DFT results

ordered Cd0.2Zn0.8Se (I-4m2)
functional: DFT-LDA
cell volume: 457.6 Å³
number of atoms in the cell: 20

SnCa3Se4 (P4/mmm)
functional: PET-OMAD-S (machine-learned potential)
cell volume (8 atoms): 205.4 Å³

PbCs2O3 (Cmc2_1)
functional: TPSS
cell volume V: 560.4 Å³
number of atoms in the cell: 24

cesium tungstate (Cs2WO4) (Pnma)
functional: DFT (r2SCAN)
cell volume V: 657.7 Å³
number of atoms in the cell: 28

Cs6As2Se7 (P2_1/m)
functional: HSE06+D3
unit cell volume (Z = 2): 1115 Å³

AlGaTeSe4 (I-4)
functional: MS-B86bl
unit cell volume (Z = 2): 398.7 Å³
volume per atom: 28.48 Å³

TaZr5SiC3 (P3m1)
functional: PET-OMat-S (machine-learned potential)
unit cell volume: 166.6 Å³
number of formula units Z: 1

lithium orthoniobate (Li3NbO4) (I-42m)
functional: AM05
unit cell volume: 186.1 Å³
number of atoms in the cell: 16

MnV2Br6 (C2/m)
functional: r2SCAN+rVV10
remark: not the ground state
unit-cell volume (18 atoms): 465.6 Å³

hexagonal sodium antimonide
functional: MS2
cell volume V (8 atoms): 231.8 Å³

NbZrSrBaO6 (F-43m)
functional: MACE-MPA-0 (machine-learned potential)
unit cell volume (40 atoms): 580.4 Å³
volume per atom: 14.51 Å³

RbKCaH4 (I4mm)
functional: BEEF-vdW
unit-cell volume (Z = 2): 297.7 Å³

NpCr2Rb3Se6 (C2/m)
functional: r2SCAN+rVV10
unit cell volume: 642.2 Å³
number of atoms in the cell: 24

germanium disulfide (GeS2) (Ibam)
functional: PBE+D3(BJ)
volume of the conventional unit cell (12 atoms): 303.0 Å³

MnRe2O8 (C2/m)
functional: r2SCAN+U+rVV10
unit cell volume (22 atoms): 319.2 Å³

Ag4LiNaCl6 (Cmmm)
functional: DFT (PBEsol)
unit cell volume: 479.9 Å³
number of formula units Z: 2

Ta5NbW6 (Immm)
functional: DFT (r2SCAN)
unit-cell volume (24 atoms): 403.0 Å³

Tl2GeS3 (P-1)
functional: DFT (r2SCAN)
cell volume: 335.0 Å³
number of formula units Z: 2

VPt4Se8Te2 (P3m1)
functional: rVV10
unit cell volume (Z = 1): 342.6 Å³

Ir4Si3 (Ia-3d)
functional: DFT (r2SCAN)
volume of the conventional unit cell: 1544 Å³
number of atoms in the cell: 112

Na2HOCl (P21/m)
functional: DFT (r2SCAN)
volume of the conventional unit cell (Z = 2): 150.6 Å³

Al2ZrGe (I4/mmm)
functional: PET-OMAD-S (machine-learned potential)
volume of the unit cell: 136.5 Å³
number of atoms in the cell: 8

cubic titanium trialuminide
functional: DFT-LDA
unit cell volume (4 atoms): 59.80 Å³
volume per atom: 14.95 Å³

Mg2BaO3 (P-3m1)
functional: DFT (r2SCAN)
cell volume: 75.89 Å³
number of formula units Z: 1

Zn4NbMn (F-43m)
functional: PET-OMat-S (machine-learned potential)
unit-cell volume: 352.6 Å³
number of formula units Z: 4

Ba2SnPb3Te6 (Cm)
functional: DFT (PBEsol)
conventional cell volume (Z = 2): 859.3 Å³

PbSn2Ni3 (R32)
functional: hybrid DFT (HSE06)
unit-cell volume (hexagonal axes): 627.5 Å³
number of formula units Z: 6
volume per atom: 17.43 Å³

C7Si3 (R3m)
functional: DFT (PBEsol)
unit cell volume (hexagonal axes, 30 atoms): 258.8 Å³

CsCl-type BiTh
functional: DFT (r2SCAN)
cell volume V (Z = 1): 61.82 Å³

TaTiPd2Cu2Al2 (P-4m2)
functional: SCAN
cell volume V (Z = 1): 114.2 Å³
volume per atom: 14.28 Å³

RbScI4O12 (C2)
functional: hybrid DFT (HSE06)
volume of the conventional unit cell (36 atoms): 642.5 Å³

FeMgCuO3 (P2_1/m)
functional: r2SCAN+U
unit cell volume (Z = 8): 514.1 Å³